optB88-vdW predicts that ordered CsCaBr2.5Cl0.5 (Amm2) (remark: doubtful: it includes the strain energy of another functional's geometry) has an energy of mixing from CsCaCl3 and CsCaBr3 in the P4/mbm structure of -0.098 meV/atom.